Within DFT-PBEsol, AgTl₂GaF₆ (space group P-3m1, trigonal) is found to have a modulus of rigidity (Hill average) of 6.76 GPa, an E_VRH of 17.52 GPa, an elastic tensor component C11 of 24.94 GPa, an elastic tensor component C12 of 8.18 GPa and an elastic tensor component C13 of 1.25 GPa.
BAsO₄ (boron arsenate) (space group F-43m, cubic) (using the BNbO₄ cell parameters) was studied in HSE06+BSE, where its E_b^exc of the direct-exciton ground state equals 1.162 eV.
Within r²SCAN+D4, Mg₃BeS₄ (space group R-3m, rhombohedral) is found to have a m_e* of 0.39 mₑ.
Within DFT-r2SCAN, wurtz-stannite CZSiS is found to have a modulus of elasticity in shear of 38.5 GPa, a Young's modulus (Y) of 101 GPa, a Poisson coefficient of 0.31, a theoretical density of 4.04 g cm⁻³, an incompressibility K of 86.5 GPa and a universal anisotropy of 0.25. In the lab, it shows a density of 3.94 g/cm³ (orthorhombic).
Within DFT-r2SCAN, CaCu₂AgAl₂ (space group Cmmm, orthorhombic) is found to have an electric field gradient V_zz at Ca of -1.08 ×10²¹ V/m², a η_Q(Ca) of 0.84, a magnitude of e²qQ/h at the Ca site of 1.06 MHz, a maximum calcium nuclear quadrupole resonance (NQR) frequency of 0.210 MHz, an electric field gradient V_zz at Cu of -2.22 ×10²¹ V/m² and a η_Q(Cu) of 0.70.
Within DFT-PBEsol, Mn₆In₂N (space group P4/mmm, tetragonal) is found to have a DOS within ~0.2 eV of E_F of 0.989 states/eV per atom, a spin polarisation near the Fermi level of -17.01 % and a maximum local spin moment of 2.052 Bohr magnetons.
Yttrium at the barium position (YBa) in BaGeF₆ (barium fluorogermanate) (space group R-3m, rhombohedral) was studied in r²SCAN with HSE06 band edges, where its number of unpaired spins in charge state +1 equals 0.00, its number of unpaired spins in charge state 0 equals 1 and its number of unpaired spins in charge state -1 equals 0.00.
LaCoSb2 (space group P4/nmm) was studied in DFT-r2SCAN, where its formation energy equals -0.73 eV/atom.
ordered SnTe₀.₂S₀.₈ (space group C2/m, monoclinic) was studied in r²SCAN + spin-orbit coupling (remark: The undoped crystal's own electrons and holes change the coefficient by 10 μV/K or more up to 10¹⁹ per cm³ at 300 K, up to 10¹⁹ at 600 K and up to 10²⁰ at 900 K, and the second set's often at heavier doping and lower temperature too. Those values hang on the gap, and on giving electrons and holes the same relaxation time. r2SCAN can close a real gap. HSE06 gives these bands no gap), where its relaxation-time-normalized electrical conductivity of the undoped crystal at 600 K equals 4.5 ×10¹⁸ per Ω m s and its relaxation-time-normalized electrical conductivity of the undoped crystal at 900 K equals 9.3 ×10¹⁸ per Ω m s.
Within r²SCAN+rVV10, glassy Sn₀.₆₇In₀.₂₄Zn₀.₀₉O₁.₇₉ (remark: a learned potential made the glass) is found to have a constant-volume specific heat (harmonic approximation, 100 K) of 0.160 J/g·K, a constant-volume specific heat (harmonic approximation, 150 K) of 0.237 J/g·K, a constant-volume specific heat (harmonic approximation, 200 K) of 0.298 J/g·K, a constant-volume specific heat (harmonic approximation, 250 K) of 0.343 J/g·K, a constant-volume specific heat (harmonic approximation, 300 K) of 0.375 J/g·K and a constant-volume specific heat (harmonic approximation, 400 K) of 0.417 J/g·K.
Within DFT-r2SCAN, Sr2Pd3Zn6 (space group P-62m) is found to have an energy width ΔE of the hyperbolic window of 0.00 eV and an avg. Im ε_inter for λ from 800 to 2500 nm of 39.
Within DFT-r2SCAN, Am₂MoN₄ (space group Fddd, orthorhombic) is found to have an Am 6d orbital occupancy per atom of 1.4, an occupied Am 6d band center relative to the Fermi level of -3.57 eV, an Am 5f orbital occupancy per atom of 6.3, an occupied Am 5f band center relative to the Fermi level of -0.90 eV, a Mo 4d orbital occupancy per atom of 3.8 and an occupied Mo 4d band center relative to the Fermi level of -4.58 eV.